Calculated properties

compound  symmetry  method  remark  result
Pt8Si3Ge  I4/mmm  PBEsol  -  conventional cell volume 373.7 Å³; number of formula units Z 2
MgY2B6  P6/mmm  MS-B86bl  -  conventional cell volume 103.2 Å³; number of atoms in the cell 9
HfTiAsP  P63mc  MS2  -  conventional cell volume 137.9 Å³; number of formula units Z 2
Ti2FeCo2Ga  Cmcm  PBE  -  conventional cell volume 313.8 Å³; number of atoms in the cell 24; volume per atom 13.08 Å³
La2PtZnN  P4/mmm  PET-OMat-S (machine-learned potential)  -  conventional cell volume (5 atoms) 104.9 Å³; volume per atom 20.98 Å³
Sr2Fe3O6I  Fmm2  r2SCAN  -  conventional cell volume 1851 Å³; number of formula units Z 8; volume per atom 19.28 Å³
LiAuS  P63/mmc  r2SCAN+SOC  -  conventional cell volume (Z = 2) 108.8 Å³
In3AlGa2N6  P31m  r2SCAN  -  conventional cell volume (12 atoms) 159.2 Å³
BaCaMgGe2  Amm2  r2SCAN  -  conventional cell volume (20 atoms) 547.6 Å³
Cu2HgSiS2Se2  Fmm2  LDA  -  conventional cell volume 635.1 Å³; number of atoms in the cell 32; volume per atom 19.85 Å³
SnTe  F-43m  LDA  -  conventional cell volume 341.1 Å³; number of atoms in the cell 8
CuInBi  P63mc  PBEsol  -  conventional cell volume 139.4 Å³; number of atoms in the cell 6
Tutton salt K2Cu(SO4)2·6H2O  -  r2SCAN  -  conventional cell volume 646.7 Å³; number of atoms in the cell 62
Hf6CoIn2  P-62m  r2SCAN  doubtful  conventional cell volume (9 atoms) 185.7 Å³
K2FeGeTe4  I-42m  r2SCAN  -  conventional cell volume (32 atoms) 1049 Å³
NbV3Au3  P6mm  PET-OMat-S (machine-learned potential)  not the ground state  conventional cell volume 118.7 Å³; number of atoms in the cell 7
WAg  Cmmm  PBEsol  -  conventional cell volume 64.36 Å³; number of atoms in the cell 4
Sc5SeS4  R-3m  r2SCAN  -  conventional cell volume (hexagonal axes) 545.7 Å³; number of formula units Z 3; volume per atom 18.19 Å³
NaCdCrCl6  P-31c  r2SCAN+U+rVV10  -  conventional cell volume 421.9 Å³; number of atoms in the cell 18; volume per atom 23.44 Å³
Heusler Ni2ZrAl  -  PBEsol  -  conventional cell volume 222.4 Å³; number of formula units Z 4; volume per atom 13.90 Å³
Ba3Mg2Cu2Bi4  P-3m1  LDA  -  conventional cell volume (Z = 1) 330.3 Å³; volume per atom 30.02 Å³
C6H2B2Cl2O4  P-1  LDA  -  conventional cell volume (16 atoms) 188.9 Å³
Gd2MgHfO6  P21/c  r2SCANh  -  conventional cell volume (20 atoms) 246.0 Å³
ScPdCuSn  F-43m  r2SCAN+SOC  -  conventional cell volume 270.0 Å³; number of formula units Z 4; volume per atom 16.87 Å³
MoTaS2Se2  P3m1  PBE+D3(BJ)  -  conventional cell volume (Z = 2) 231.4 Å³
Sn5C4Ge  I-4  r2SCANh  -  conventional cell volume 358.9 Å³; number of formula units Z 2
Mg2SiGeP4  I-4  PBEsol+D3(BJ)  -  conventional cell volume 332.7 Å³; number of formula units Z 2
Sc2InAlN4  P3m1  LDA+SOC  -  conventional cell volume 105.1 Å³; number of atoms in the cell 8
Mg2NiSO3  Amm2  LDA  -  conventional cell volume 150.4 Å³; number of formula units Z 2
InBP2  P-4m2  r2SCAN  -  conventional cell volume (Z = 1) 71.41 Å³
Al2VO5  Cmcm  r2SCAN+U+rVV10  -  conventional cell volume (32 atoms) 319.0 Å³
VCrIr6  P4/mmm  LDA  -  conventional cell volume (Z = 1) 106.5 Å³